DFT results

| Crystal | Symmetry | Method | Result |
|---|---|---|---|
| FeH₂P₂O₇ | C2/c, No. 15 | r²SCAN+U | isochoric specific heat capacity (298 K) 0.725 J g⁻¹ K⁻¹ |
| Sr4ZnO5 | I4 | EV93 | theoretical bandgap energy 3.10 eV |